DFT results

At the rev-vdW-DF2 level, SnGe7Se8 (Cm) shows a minimum first-shell coordination distance d_min of Sn of 2.796 Å and a d_max from Sn to its first coordination shell of 2.814 Å.